Crystal; Symmetry; Method; Result
rhombohedral Ti8C3N2; R-3m, no. 166; r2SCAN meta-GGA; "unit cell volume (hexagonal axes) 465.7 Å³; number of atoms in the cell 39; volume per atom 11.94 Å³"
tetragonal PdIn2Se4; I4/m, no. 87; r2SCAN+rVV10; "unit cell volume (14 atoms) 364.4 Å³; volume per atom 26.03 Å³"
chalcopyrite CuGaSe2; -; TM; "unit-cell volume (16 atoms) 344.6 Å³; volume per atom 21.53 Å³"
tetragonal Pb6CdSe7; I4/mmm, no. 139; r2SCAN+rVV10; "conventional cell volume 788.4 Å³; number of atoms in the cell 28"
tetragonal Ba2NiPt4Sb3; P-4m2, no. 115; r2SCAN meta-GGA; "unit cell volume 231.1 Å³; number of formula units Z 1"
monoclinic Ba2CuSe3; P2_1/c, no. 14; HSE06 hybrid DFT; "volume of the unit cell 722.2 Å³; number of atoms in the cell 24"
hexagonal Zn3Ru; P6_3/mmc, no. 194; MACE-MPA-0 (machine-learned potential); "conventional cell volume (8 atoms) 110.5 Å³; volume per atom 13.82 Å³"
Ca2MgPd5Zn2; P4/mbm; r2SCAN meta-GGA; "unit cell volume (Z = 2) 352.4 Å³; volume per atom 17.62 Å³"
monoclinic Li2ZrO3; C2/c, no. 15; r2SCAN meta-GGA; conventional cell volume (Z = 8) 494.4 Å³
Na4SiO4; P-1; r2SCAN meta-GGA; "unit cell volume 227.2 Å³; number of formula units Z 2; volume per atom 12.62 Å³"
tetragonal Mg4CdS5; I4/m, no. 87; HSEsol; "unit-cell volume 355.4 Å³; number of formula units Z 2"
CrP2O7; P21; PBE+U; volume of the unit cell (20 atoms) 259.2 Å³
Bh CoPt; P-6m2; DFT (PBEsol); "volume of the conventional unit cell 26.18 Å³; number of atoms in the cell 2"
trigonal Mn2RuPt9; P-3m1, no. 164; r2SCAN meta-GGA; unit cell volume (Z = 1) 180.6 Å³
Os4Ga; I4/m; PET-MAD-S 1.6 (machine-learned potential); unit-cell volume (Z = 2) 140.3 Å³
hexagonal LaTaSi3; P6_3/mmc, no. 194; PET-OMAD-S (machine-learned potential); "unit cell volume 187.7 Å³; number of formula units Z 2"
tetragonal Rh8Ni; I4/mmm, no. 139; SevenNet-l3i5 (machine-learned potential); unit cell volume (Z = 2) 250.9 Å³
orthorhombic FeScO3; Pnma, no. 62; r2SCAN+U; "unit cell volume (20 atoms) 206.2 Å³; volume per atom 10.31 Å³"
monoclinic Ga2Sb2Se3Te3; Cm, no. 8; PBE+D3(BJ); "unit cell volume 539.1 Å³; number of formula units Z 2"
rhombohedral MgTe; R3m, no. 160; DFT (PBEsol); "unit cell volume (hexagonal axes) 600.8 Å³; number of atoms in the cell 18"
monoclinic HfGeZrTiO8; Pm, no. 6; MACE-MPA-0 (machine-learned potential); "cell volume 139.1 Å³; number of formula units Z 1"
monoclinic SnGeSe2; P2_1/m, no. 11; rVV10; cell volume V (8 atoms) 216.6 Å³
tetragonal LiSbTe2; P4mm, no. 99; sX-LDA; "unit-cell volume (4 atoms) 108.8 Å³; volume per atom 27.20 Å³"
IrNiGeSi; Pmc21; PET-OMat-S (machine-learned potential); "unit-cell volume 112.3 Å³; number of atoms in the cell 8"